Ca3AgGa (Cmcm)
functional: DFT (r2SCAN)
σ_abs/V for a small spherical nanoparticle in water at λ = 400–700 nm: 42 μm²/μm³
σ_abs/V for a small spherical nanoparticle in water at λ = 700–1350 nm: 5.8 μm²/μm³

Mg3RhPd2 (P4/mmm)
functional: DFT (r2SCAN)
σ_abs/V for a small spherical nanoparticle in water at λ = 400–700 nm: 25 μm²/μm³
σ_abs/V for a small spherical nanoparticle in water at λ = 700–1350 nm: 4.5 μm²/μm³